r²SCAN+rVV10 predicts that ScCuSrTe₃ (P2₁/m, no. 11) has a 11 component of the elastic stiffness tensor in Voigt notation of 54.2 GPa, a 12 component of the elastic stiffness tensor in Voigt notation of 28.1 GPa, a 13 component of the elastic stiffness tensor in Voigt notation of 36.3 GPa, a 22 component of the elastic stiffness tensor in Voigt notation of 96.9 GPa, a 23 component of the elastic stiffness tensor in Voigt notation of 24.8 GPa and a 33 component of the elastic stiffness tensor in Voigt notation of 71.5 GPa.
r²SCAN+rVV10 predicts that C2H3F2NO (P21/c) has a 11 component of the elastic stiffness tensor in Voigt notation of 66.7 GPa, a 12 component of the elastic stiffness tensor in Voigt notation of 9.2 GPa, a 13 component of the elastic stiffness tensor in Voigt notation of 9.7 GPa, a 22 component of the elastic stiffness tensor in Voigt notation of 24.6 GPa, a 23 component of the elastic stiffness tensor in Voigt notation of 12.9 GPa and a 33 component of the elastic stiffness tensor in Voigt notation of 28.1 GPa.
r²SCAN predicts that fluoro-tremolite Mg₅Ca₂Si₈O₂₂F₂ has a 11 component of the elastic stiffness tensor in Voigt notation of 120 GPa, a 12 component of the elastic stiffness tensor in Voigt notation of 51.7 GPa, a 13 component of the elastic stiffness tensor in Voigt notation of 53.8 GPa, a 22 component of the elastic stiffness tensor in Voigt notation of 196 GPa, a 23 component of the elastic stiffness tensor in Voigt notation of 56.0 GPa and a 33 component of the elastic stiffness tensor in Voigt notation of 194 GPa.
r²SCAN predicts that HfNb5Mo4 (P4/mmm) has a 11 component of the elastic stiffness tensor in Voigt notation of 333 GPa, a 12 component of the elastic stiffness tensor in Voigt notation of 129 GPa, a 13 component of the elastic stiffness tensor in Voigt notation of 128 GPa, a 33 component of the elastic stiffness tensor in Voigt notation of 303 GPa, a 44 component of the elastic stiffness tensor in Voigt notation of 37.5 GPa and a 66 component of the elastic stiffness tensor in Voigt notation of 34.4 GPa.